Computed values

compound  space group  system  method  remark  result
ordered Cs0.5Rb0.5GaH4  R-3m, #166  -  DFT (r2SCAN)  -  density-of-states mass of conduction electrons 1.4 m0; effective conduction band density of states (300 K) 4e+19 cm^-3; energy difference between the first and second conduction bands 1.05 eV; mh 3.4 m0; effective hole mass for density of states calculations 4.8 m0; effective density of states in the valence band at room temperature 2.6e+20 cm^-3
monoclinic HfO2  -  Al atom occupying a Hf lattice site paired with a Ta atom occupying a Hf lattice site  DFT (r2SCAN)  -  lowest calculated energy vs. the NN pair (charge 0, separation 4.54 Å) 0.23 eV
AlCaGa2Pt  Imm2, #44  -  DFT (r2SCAN)  -  R(450 nm) 50 %; R(550 nm) 67 %; R(633 nm) 68 %; R(650 nm) 67 %
AgAuS3Te  P2_1/m, #11  -  DFT (r2SCAN)  without LO-TO splitting  highest-frequency Γ mode without LO–TO splitting 338 cm^-1
BiNd2O2  I4/mmm, #139  -  DFT (r2SCAN)  -  O 2p orbital occupancy per atom 4.8; oxygen 2p band centre (filled states only, Fermi level at zero) -4.34 eV
AgCrO2  P2/c, #13  at 600 K  r2SCAN+U  -  lattice heat conductivity 18 W/(m·K); lattice thermal conductivity without isotope scattering 18 W/(m·K); κph with boundary scattering for 100 nm grains 13 W/(m·K); lattice component of thermal diffusivity 5.6 mm²/s; isochoric heat capacity per unit volume 3.22 MJ/(m³ K); mode-heat-capacity-weighted average anharmonic linewidth as a percentage of frequency 1.5
MoPtTa6  I4/mmm, #139  -  DFT (r2SCAN)  -  bulk resistivity times mean free path along the axis where the product is largest 19.7 ×10⁻¹⁶ Ω m²
AsBr6NiRb  P312, #149  -  r2SCAN+U+rVV10  -  net magnetic moment μ 0.22 μB/atom
ordered Ba0.75Ca0.25  Fm-3m, #225  -  DFT (PBEsol)  -  mass density 3.539 g/cm³; mean nearest-neighbor separation 4.099 Å; length of lattice vector a 9.467 Å; Ca-site bond length averaged over the 12 nearest neighbours 4.311 Å
Ba2Cu3ScO6  P4/mmm  -  DFT (r2SCAN)  -  distance to the convex hull 58 meV/atom; cohesive energy per atom 5.13 eV/atom; mass density 5.91 g/cm³
cubic ruthenium aluminide (110)/tetragonal AlInAs2(100) [zincblende (110)] junction  -  -  r2SCAN+rVV10  this method failed a lab check: work of separation  W_sep 2.39 J/m²
AuBaSrZn  R3m, #160  -  DFT (LDA)  -  enthalpy of formation -0.39 eV/atom
yavapaiite-type GeO8P2Sr  C2/m, #12  valence-band holes  r2SCAN+SOC  -  Seebeck coefficient α for a doping density of 1e+18/cm³ at 600 K 749 μV K⁻¹; Seebeck coefficient α for a doping density of 1e+19/cm³ at 600 K 551 μV K⁻¹; Seebeck coefficient α for a doping density of 1e+20/cm³ at 600 K 353 μV K⁻¹; Seebeck coefficient α for a doping density of 1e+21/cm³ at 600 K 161 μV K⁻¹
Co3Pa(BO3)4  C2  -  r2SCAN+U  -  distance to the convex hull 117 meV/atom; mass density 5.30 g/cm³; energy of formation including the spin-orbit interaction -2.355 eV/atom
Sb2O2(SO4)  P21212  -  r2SCAN+rVV10  without LO-TO splitting  highest-frequency Γ mode without LO–TO splitting 1169 cm^-1
Co3Sn2S2  R-3m  -  DFT (r2SCAN)  -  vibrational Helmholtz free energy at 50 K 39 meV/atom; vibrational Helmholtz free energy at 100 K 36 meV/atom; vibrational Helmholtz free energy at 200 K 20 meV/atom; vibrational Helmholtz free energy at 298 K -6 meV/atom; vibrational Helmholtz free energy at 600 K -126 meV/atom; vibrational Helmholtz free energy at 1000 K -345 meV/atom
Sc8Ag2Sn  C2/m  -  DFT (r2SCAN)  -  ⟨q_Bader⟩(Sc) 0.95 e; ⟨q_Bader⟩(Ag) -2.50 e; ⟨q_Bader⟩(Sn) -2.32 e
BaFeP2Ru  I-4m2, #119  -  DFT (r2SCAN)  -  P 3p orbital occupancy per atom 3.9; phosphorus 3p band centre (filled states only, Fermi level at zero) -4.17 eV
ordered LaNiSn0.5Si0.5N  P4mm, #99  1 + 1 superlattice  r2SCAN-L  -  density of states N(E) averaged over approximately EF ± 0.4 eV 0.422 states/eV per atom
F6O2PSb  P-1, #2  -  r2SCAN+rVV10  -  modulus of elasticity in shear 7.7 GPa; tensile modulus 19.9 GPa; Poisson's ratio σ 0.29; mass density 3.65 g/cm³; bulk modulus B 15.4 GPa; Ranganathan–Ostoja-Starzewski anisotropy index 1.8
Mg6SeTe5  C2/m, #12  -3.6% uniaxial strain along [010]  TASK  -  hole effective mass (harmonic mean over directions) 0.380 m0
CaGa2O4  Fd-3m, #227  -  WC  -  enthalpy of formation -2.21 eV/atom
Sr2(CN2)Cl2  C2/m  La on Sr's site  r2SCAN with HSE06 band edges  -  zero-phonon line (ZPL) for hole capture at q = -1 4.28 eV; relaxation energy E_rel (hole capture, initial charge -1) 1.23 eV; mean energy of the phonons coupled to hole capture by a centre of charge -1 85 meV; lower-bound estimate of the Huang–Rhys parameter S for hole trapping in charge state -1 14.5; classical energy barrier for hole capture by multiphonon emission at charge -1 1.88 eV; photoluminescence peak energy for radiative recombination of a valence-band hole with the defect in charge state -1 3.05 eV
Aurivillius-phase Bi2O9W2  Pbcn, #60  Pb atom occupying a Bi lattice site, in the growth that favours it most  r2SCAN with HSE06 band edges  -  E_f(q = 0, EF = E_VBM) 1.62 eV; E_f(q = -1, EF = E_VBM) 2.62 eV
AgLiSe4Tl2  I-4, #82  -  r2SCAN+rVV10  -  in-plane (ab) electron effective mass 0.084 m0; electron effective mass along c 0.099 m0
wurtzite-stannite CdCu2S4Sn  -  Cd-on-Cu antisite, in the growth that favours it most  r2SCAN with HSE06 band edges  -  E_f(q = +1, EF = E_VBM) -0.21 eV; E_f(q = 0, EF = E_VBM) 0.91 eV; E_f(q = -1, EF = E_VBM) 2.31 eV
Hg5OS4  I-4m2  -  DFT (r2SCAN)  -  enthalpy of formation -0.20 eV/atom
AgCs3K2Sb2  R-3m, #166  -  MACE-MPA-0 (machine-learned potential)  -  second-order elastic constant C44 4.61 GPa; Poisson's ratio νH in the Hill approximation 0.300; longitudinal wave speed cL in a polycrystal 2.523 km s⁻¹; polycrystalline shear wave velocity 1.348 km s⁻¹; elastic Debye temperature θD 128.7 K
K3SiTe3  C2/m  holes  HSE06+SOC  -  maximum power factor divided by relaxation time at room temperature 3.9 ×10¹⁰ W/(m K² s); maximum power factor divided by relaxation time at 600 K 8.1 ×10¹⁰ W/(m K² s); maximum power factor divided by relaxation time at 900 K 10 ×10¹⁰ W/(m K² s)
CuInO  Cc, #9  -  DFT (r2SCAN)  -  net magnetic moment μ 0.00 μB/atom
AgO6PtSr2  P2_1/c, #14  at 300 K  DFT (r2SCAN)  -  lattice heat conductivity 2.5 W/(m·K); lattice thermal conductivity without isotope scattering 2.5 W/(m·K); κph with boundary scattering for 100 nm grains 2.1 W/(m·K); lattice component of thermal diffusivity 0.96 mm²/s; isochoric heat capacity per unit volume 2.61 MJ/(m³ K); mode-heat-capacity-weighted average anharmonic linewidth as a percentage of frequency 4.3
Cu2F2H3KO8P2  C2/m, #12  -  r2SCAN+U+rVV10  -  enthalpy of formation -1.90 eV/atom